Simulation summary

Ag3PSe4 in I-42m by HSE06 + spin-orbit coupling => undoped Seebeck coefficient at 900 K -482 μV/K
Mg2Ti4CN in P-3m1 by DFT (LDA) => calculated bandgap 0.00 eV
IrPSe4 in P2/m by r2SCAN+rVV10 => magnetic moment 0.00 Bohr magnetons per atom
La4Bi2SbSe in P2/m by r2SCAN+rVV10 => La 5d PDOS at EF (states/eV/La atom) 0.45, La 4f PDOS at EF (states/eV/La atom) 0.074, Bi 6s PDOS at EF (states/eV/Bi atom) 0.001, Bi 6p PDOS at EF (states/eV/Bi atom) 0.079, Sb 5s PDOS at EF (states/eV/Sb atom) 0.002, Sb 5p PDOS at EF (states/eV/Sb atom) 0.071
Co2Rh4Pt3 in C2/m by DFT (r2SCAN) => resistivity–mean free path product along the worst axis 11.5 ×10⁻¹⁶ Ω m², transport spin polarization Pt -2 %
orthorhombic FeAs2(101) covered by orthorhombic V2B3(010) by r2SCAN+rVV10 => shortest film–substrate distance 2.29 Å, interface dipole potential step ΔV -0.45 eV
LaYV2O8 in I-4m2 by DFT (r2SCAN) => maximum squared thickness-shear coupling factor 0.1 %, maximum effective transverse piezoelectric coefficient e31,f 0.10 C/m2, energy harvesting figure of merit in the optimum orientation 0.1 GPa
LaTaON2 in P1 by DFT (r2SCAN) => energy above the convex hull 0.0 meV per atom, cohesive energy per atom 7.11 eV atom⁻¹, mass per unit volume 9.08 g/cc, formation energy per atom including spin-orbit coupling -2.248 eV atom⁻¹
SbP5O14 in Pnma, O_i defect, in the growth that favours it most by r2SCAN with HSE06 band edges => formation energy with the Fermi level at midgap 0.03 eV
Sr3Pt4Zn4 in Immm by DFT (r2SCAN) => N(EF) 0.37 per eV per atom
Y3Ni2In3 in P-62m, (11-20) surface plane, outermost layer 2 Y, subsurface In by DFT (r2SCAN) => electron work function 3.38 eV
HfNbGe in I4/mmm by DFT (r2SCAN) => avg. Bader vol. (Hf) 15.7 Å³, avg. Bader vol. (Nb) 16.3 Å³, avg. Bader vol. (Ge) 22.7 Å³
Lu2RuCu3Si4 in Pma2, no spin by DFT (r2SCAN) => V/N 15.3 Å^3/atom
CsBi5S8 in C2/m by AMSET without the carriers' screening of phonons (r2SCAN's bands fitted to HSE06's, with spin-orbit coupling) => relative contribution of polar optical phonons to electron scattering in the pure crystal at 600 K 92 %, ratio of the maximum n-type power factor along the best axis to the worst-axis power factor at the same carrier concentration (AMSET, 600 K) 11.6, n-type PF_max at 600 K (AMSET, best axis) 9.7 μW/(cm K²), σ (AMSET, ne = 10¹⁹ cm⁻³, T = 600 K) 21 S/cm, μe (n = 10¹⁹ cm⁻³, 600 K, AMSET) 13 cm²/Vs
In2Ga3As2Sb3 in Imm2, (100) surface, 8.6 Å film by DFT-PBEsol => surface electron affinity 4.16 eV
HgAs2O6 in P-31m by DFT (r2SCAN) => electron eff. mass (ab plane) 0.23 m₀, me*[001] 0.24 m₀
PdRuF6 in R-3, -0.5% biaxial strain in the (0001) plane by SevenNet-0 (machine-learned potential) => lowest optical-branch frequency at the BZ center (negative for an imaginary mode) 110.8 1/cm
ZnIn2Ga2 in P4/mbm by DFT (r2SCAN) => n(Ga 4s) per atom summed over filled states 1.3, barycentre of the filled part of the Ga 4s band referenced to the Fermi energy -5.78 eV, n(Ga 4p) per atom summed over filled states 2.2, barycentre of the filled part of the Ga 4p band referenced to the Fermi energy -3.67 eV
Y3Rh3InSn2 in Amm2 by DFT (r2SCAN) => formation energy -0.91 eV atom⁻¹
Au3Cu7 in C2/m by PET-OMat-S (machine-learned potential) => formation energy -0.04 eV atom⁻¹
HfZrSbP in P-3m1 by DFT (r2SCAN) => bulk modulus 124 GPa
Cd3BeSe4 in P-43m, (210) surface plane, outermost layer a half-occupied layer of Cd, subsurface Se by r2SCAN+rVV10 => occupied surface-state level above the bulk VBM 0.82 eV, direction-averaged surface stress (tensile positive) 0.1 N/m
C2H5Li2NO6S in Pna21 by r2SCAN+rVV10 => heat capacity per unit mass at constant volume and 298 K 1.09 kJ/(kg K)
Ca2RuZnO6 in I4/m by hybrid DFT (HSE06) => magnetic moment 0.20 Bohr magnetons per atom
Mg2Au2Zn in Immm by DFT (r2SCAN) => bulk modulus 86 GPa
CaIn2Bi2 in P63/mmc by DFT-PBEsol => bulk modulus 36 GPa
MgSnN2 in I-42d, electrons by HSE06 + spin-orbit coupling => Seebeck coefficient at 300 K and a carrier concentration of 1e+18 cm⁻³ -282 μV/K, Seebeck coefficient at 300 K and a carrier concentration of 1e+19 cm⁻³ -112 μV/K, Seebeck coefficient at 300 K and a carrier concentration of 1e+20 cm⁻³ -30 μV/K
Ta2Ti3CN4 in P-6m2 by BEEF-vdW (remark: doubtful) => formation energy -1.06 eV atom⁻¹
AlSbO3 in P212121 by r2SCAN+rVV10 => shear elastic modulus 23.0 GPa, Young's modulus 56.8 GPa, Poisson ratio (ν) 0.23, mass per unit volume 4.32 g/cc, inverse volume compressibility 29.7 GPa, universal anisotropy factor AU 1.7
Cm6WO12 in R-3 by DFT (r2SCAN) => V/N 14.8 Å^3/atom
ZrSnSe3S in Pmn21 by r2SCAN+rVV10 => V/N 25.8 Å^3/atom
La3Mg3PtAu2 in P-62m by DFT (r2SCAN) => La 5d PDOS at EF (states/eV/La atom) 1.33, La 4f PDOS at EF (states/eV/La atom) 0.17, Pt 5d PDOS at EF (states/eV/Pt atom) 0.16, Au 5d PDOS at EF (states/eV/Au atom) 0.060